DFT results

Cu6Zn3Ga (No. 11) / r2SCAN meta-GGA / g(E_F) 0.26 per eV per atom
ordered Ta0.5Nb0.5C (No. 166) / r2SCAN meta-GGA / g(E_F) 0.33 per eV per atom
CePt3Al5 (No. 62) / r2SCAN meta-GGA / g(E_F) 0.45 per eV per atom
Mg14AlSb (No. 38) / r2SCAN meta-GGA / g(E_F) 0.33 per eV per atom
Y3ScCSb2 (No. 71) / r2SCAN meta-GGA / g(E_F) 0.57 per eV per atom
Ca13Al14 (No. 12) / r2SCAN meta-GGA / g(E_F) 0.50 per eV per atom
SrLa3Ga2 (Pmc21) / r2SCAN meta-GGA / g(E_F) 0.59 per eV per atom
RuRhPt4 (No. 123) / r2SCAN meta-GGA / g(E_F) 1.04 per eV per atom
Y2Zn3Ga5 (No. 72) / r2SCAN meta-GGA / g(E_F) 0.24 per eV per atom
NaAg2 (No. 227) / r2SCAN meta-GGA / g(E_F) 0.27 per eV per atom
Ta4W3 (I4/mmm) / r2SCAN meta-GGA / g(E_F) 0.82 per eV per atom
Mg3Co4Si4 (No. 217) / r2SCAN meta-GGA / g(E_F) 0.41 per eV per atom
Ti5As3N (No. 193) / r2SCAN meta-GGA / g(E_F) 0.73 per eV per atom
MgHfPdAu (No. 216) / r2SCAN meta-GGA / g(E_F) 0.50 per eV per atom
Fe5IrPt4 (Pmmm) / r2SCAN meta-GGA / g(E_F) 0.40 per eV per atom
CsRb3Np2Te6 (No. 12) / r²SCAN+rVV10 / g(E_F) 0.19 per eV per atom
PrMo2Si2C (P4/mmm) / r2SCAN meta-GGA / g(E_F) 0.46 per eV per atom
WFe4Zn (F-43m) / r2SCAN meta-GGA / g(E_F) 0.56 per eV per atom
Ni5Al3Ge2 (No. 63) / r2SCAN meta-GGA / g(E_F) 0.34 per eV per atom
ScHf2Zr (No. 44) / r2SCAN meta-GGA / g(E_F) 0.64 per eV per atom
LaSnOTe2 (P4/nmm) / r²SCAN+rVV10 / g(E_F) 0.19 per eV per atom
PdPtAgB (No. 160) / r2SCAN meta-GGA / g(E_F) 0.20 per eV per atom
Ag2MnSbSe4 (No. 31) / r²SCAN+rVV10 / g(E_F) 0.16 per eV per atom
Ir2InB2 (I4/mmm) / r2SCAN meta-GGA / g(E_F) 0.34 per eV per atom